Calculated properties

We ran r²SCAN on monoclinic Sc3ReO (space group C2/m, #12) and found that its red-green coordinate a* minus yellow-blue coordinate b* is 1.0.